Calculated properties

When L12 trinickel aluminide is calculated with DFT-r2SCAN, the conventional cell volume is 43.86 Å³ and the number of atoms in the cell is 4.
We ran DFT-PBEsol on Ge$_{4}$Si$_{5}$C$_{3}$ (P3m1) and found that its conventional cell volume (12 atoms) is 189.7 Å³ and its volume per atom is 15.81 Å³.
When PtPd$_{2}$ (Cmcm) is calculated with EAM (force field), the conventional cell volume (12 atoms) is 175.8 Å³.
When PtVO$_{4}$ (C2/m) is calculated with r2SCAN+U, the conventional cell volume (24 atoms) is 315.8 Å³ and the volume per atom is 13.16 Å³.
When BaFe$_{2}$S$_{4}$ (I422) is calculated with DFT-r2SCAN, the conventional cell volume is 347.3 Å³, the number of formula units Z is 2 and the volume per atom is 24.81 Å³.
When PbSn4Te5 (I4/mmm) is calculated with PET-OMAD-S (machine-learned potential), the conventional cell volume (20 atoms) is 629.9 Å³.
When SnPbAuI$_{7}$ (P1) is calculated with DFT-r2SCAN, the conventional cell volume (10 atoms) is 407.8 Å³.
When CaSi2Sb (C2/m) is calculated with DFT-r2SCAN, the conventional cell volume is 414.2 Å³ and the number of atoms in the cell is 16.
When Ba$_{8}$ZrTi$_{7}$O$_{24}$ (I4mm) is calculated with r2SCAN+rVV10, the conventional cell volume is 1041 Å³ and the number of formula units Z is 2.
We ran DFT-PBEsol on ScAlF6 (R-3) and found that its conventional cell volume (hexagonal axes, Z = 3) is 330.2 Å³.
We ran DFT-HSE06 on AgCd2GaS4 (Pmn21) and found that its conventional cell volume is 378.7 Å³, its number of formula units Z is 2 and its volume per atom is 23.67 Å³.
We ran SevenNet-0 (machine-learned potential) on CsCl-type BaO (Pm-3m) and found that its conventional cell volume (2 atoms) is 38.60 Å³ and its volume per atom is 19.30 Å³.
We ran PET-OMat-S (machine-learned potential) on rhombohedral cadmium metastannate and found that its conventional cell volume (hexagonal axes, 30 atoms) is 408.5 Å³.
We ran DFT-r2SCAN on V$_{3}$O$_{4}$ (I4/mmm) and found that its conventional cell volume is 136.5 Å³, its number of formula units Z is 2 and its volume per atom is 9.750 Å³.
We ran DFT (LDA) on Mg$_{2}$Cu$_{3}$Ge (R$\bar{3}$m) and found that its conventional cell volume (hexagonal axes, Z = 3) is 251.6 Å³.
When HoMn$_{6}$Sn$_{6}$ (P6/mmm) is calculated with DFT-PBE, the conventional cell volume is 230.6 Å³ and the number of atoms in the cell is 13.